{"formula": "Sc₃Pt₄Sn₄", "sg": "Immm", "xc": "r2SCAN meta-GGA", "states at Fermi level with spin-orbit coupling [per eV per atom]": 0.41}
{"formula": "InGa₂AlSb₂As₂", "sg": "Cm", "xc": "r2SCAN meta-GGA", "energy of formation [eV per atom]": -0.33}